{"formula": "LaNi2Si2", "sg": "I4/mmm, No. 139", "xc": "DFT (PBE)", "cell volume V (Z = 2) [Å³]": 164.6, "volume per atom [Å³]": 16.46}
{"formula": "akimotoite (MgSiO3)", "sg": "R-3, No. 148", "xc": "DFT (r2SCAN)", "cell volume V (hexagonal axes, Z = 6) [Å³]": 262.3}
{"formula": "Ca2MoWO8", "sg": "I-4", "xc": "DFT (PBEsol)", "cell volume V [Å³]": 307.6, "number of atoms in the cell": 24}
{"formula": "α-GeTe", "sg": "R3m, No. 160", "xc": "AM05", "cell volume V (hexagonal axes, Z = 3) [Å³]": 158.2}
{"formula": "NbWCo2", "sg": "R3m, No. 160", "xc": "DFT (r2SCAN)", "cell volume V (hexagonal axes, 156 atoms) [Å³]": 2109}
{"formula": "Cs2Y2ZrSe6", "sg": "C2/m", "xc": "r2SCAN+rVV10", "cell volume V (Z = 2) [Å³]": 725.6}
{"formula": "B2S3", "sg": "P3121", "xc": "DFT (r2SCAN)", "cell volume V (Z = 3) [Å³]": 273.3}
{"formula": "As2S3", "sg": "P21/m, No. 11", "xc": "SOGGA", "cell volume V [Å³]": 207.5, "number of atoms in the cell": 10}
{"formula": "Lu4O4H3F", "sg": "Pm", "xc": "DFT (PBEsol)", "cell volume V [Å³]": 140.9, "number of formula units Z": 1}
{"formula": "RaBaO2", "sg": "P-3m1, No. 164", "xc": "DFT (r2SCAN)", "cell volume V (Z = 6) [Å³]": 537.6}
{"formula": "AcNiF6", "sg": "C2/m, No. 12", "xc": "r2SCAN+U", "cell volume V [Å³]": 201.4, "number of atoms in the cell": 16, "volume per atom [Å³]": 12.59}
{"formula": "HfSnS4", "sg": "C2/c, No. 15", "xc": "r2SCAN+rVV10", "cell volume V [Å³]": 551.9, "number of formula units Z": 4}